First-principles data

P2TeO6F2 [P-3, no. 147], conduction-band electrons by r²SCAN + SOC (remark: The electrons are so heavy that they may hop rather than move in bands, which the calculation assumes) -> largest ratio of power factor to scattering time at room temperature 4.9 ×10¹⁰ W/(m K² s), largest ratio of power factor to scattering time at 600 K 4.4 ×10¹⁰ W/(m K² s), largest ratio of power factor to scattering time at 900 K 3.4 ×10¹⁰ W/(m K² s)
cubic CeO2(111) on an orthorhombic Ca2SnO4(010) substrate by r²SCAN+rVV10 with HSE06 band edges -> valence band discontinuity ΔE_v (positive if higher in the film) -0.258 eV, conduction band discontinuity ΔE_c (positive if higher in the film) -1.26 eV
elemental bismuth-II, neutral V_Bi, Bi-rich by r²SCAN+rVV10 -> defect formation energy 0.70 eV [expt.: Bi (rhombohedral, R-3m): vacancy formation energy = 0.35 eV]
YCo2Si2 [I4/mmm, no. 139] by PBEsol+DMFT -> highest long-lived on-site d-electron moment in the paramagnetic (PM) phase 0.136 μ_B, largest instantaneous d-shell moment m_inst 1.374 μ_B, quasiparticle mass enhancement 1/Z 1.250
orthorhombic zinc silicon nitride [Pna2_1, no. 33], neutral V_N, 4a site (0.06, 0.6, 0.35), N-rich conditions by r²SCAN -> formation energy of the unrelaxed defect 5.78 eV, change in total magnetic moment 1 μ_B
Ba2AgZn [P4/mmm] by r²SCAN -> volume per atom 34.0 Å3/atom
MnCo4Tl2In [Pmmm, no. 47] by PBEsol -> lowest zone-center optical phonon frequency (negative if imaginary) 53.76 cm-1
ordered In0.25Ga0.25Al0.5P0.75As0.25 [Cm, no. 8] by BEEF-vdW -> volume per atom 22.9 Å3/atom
TlPuGe2Br8 [P-1, no. 2] by r²SCAN+rVV10 -> net magnetic moment μ 0.42 μB per atom
Rb2LaYS4 [P2/m, no. 10] by r²SCAN+rVV10 -> avg. Bader charge (Rb) 0.80 e, avg. Bader charge (La) 1.92 e, avg. Bader charge (Y) 2.05 e, avg. Bader charge (S) -1.39 e
CsBa2Mn2F11 [I4/mmm, no. 139] by r²SCAN+U -> net magnetic moment μ 0.00 μB per atom
BiFePtO6 [P-31c, no. 163], at 300 kelvin by r²SCAN+U -> median MFP of heat-carrying phonons 64 nm, median group speed of heat-conducting phonon modes 2.7 km s⁻¹, median lifetime of heat-carrying phonons 22 ps
Mn2CrO6 [P-31m, no. 162] by r²SCAN+U -> lightness in the CIE L*a*b* color space 56, color coordinate a* 1, b* (CIELAB color) -7, CIELAB chroma 7
a-Te54Sb46 by r²SCAN+rVV10 (remark: a learned potential made the glass; this method failed its lab check; its conductivities tend to be low) -> k_AF (T = 300 K) 0.161 W m⁻¹ K⁻¹, thermal diffusivity α at room temperature 0.140 mm²/s
LaY2RhAl3Si2 [Amm2, no. 38] by r²SCAN -> enthalpy of formation -0.85 eV/atom
CaF2-type NiSi2(111) grown on cubic Ba2MgWO6(111) by r²SCAN+rVV10 (remark: this method failed a lab check: work of separation) -> ideal work of separation 1.10 J m⁻²
a-ZrO2-HfO2-Y2O3 (molar ratio 58.4:29.2:12.4) by r²SCAN+rVV10 (remark: a learned potential made the glass) -> density (d) 6.399 g/cm^3, Young's modulus of elasticity 125.691 GPa, ⟨CN_cation⟩ 6.452, mean bond distance 2.164 Å, energy of formation -3.722 eV/atom
Ca2La2MgTi3O12 [P1, no. 1] by r²SCAN -> average volume of calcium atoms by Bader partitioning 11.7 Å³, average volume of lanthanum atoms by Bader partitioning 17.2 Å³, average volume of magnesium atoms by Bader partitioning 4.4 Å³, average volume of titanium atoms by Bader partitioning 6.7 Å³, average volume of oxygen atoms by Bader partitioning 12.7 Å³
yttrium oxytelluride (Y2O2Te) [I4/mmm, no. 139], biaxial ε_∥ = +2%, (110) plane by r²SCAN (remark: without LO-TO splitting) -> highest-frequency Γ mode without LO–TO splitting 522 cm-1
LaPtAuGa2 [P4/nmm, no. 129] by r²SCAN -> critical temperature for superconductivity with Coulomb parameter μ* = 0.10 2.8 K, critical temperature for superconductivity with Coulomb parameter μ* = 0.16 1.4 K
cesium metaniobate (CsNbO3) [P4mm, no. 99] by TASK (remark: doubtful) -> directional harmonic mean hole mass ⟨1/m_h*⟩⁻¹ 1.573 mₑ
(010)-oriented La2Al2Ge3 surface [C2/m, no. 12], La2Al2Ge3-terminated, with La2Al2Ge3 beneath by r²SCAN -> surface energy σ 1.03 J m⁻²
Rb2Ag2MgBr6 [C2/m, no. 12] by r²SCAN+rVV10 -> enthalpy of formation -1.29 eV/atom
Ca2LaGa3 [Cmmm, no. 65] by r²SCAN -> unscreened Drude plasma energy 3.90 eV, unscreened plasma energy (minimum over polarisation directions) 3.75 eV, energy of the lowest plasmon mode 11.24 eV, localised surface plasmon Q factor (−ε_1/ε_2) for 633 nm light 0.27, solar absorptivity of the opaque material 37 %, visible light transmission (VLT) through a 10 nm film 23 %